{"formula": "Sn2Si3C3", "sg": "Pm, #6", "case": "+1% isotropic strain within the (100) plane", "xc": "DFT-r2SCAN", "maximum distance from Sn to its first-shell neighbors [angstrom]": 3.397, "strain perpendicular to the (100) plane [%]": -0.599}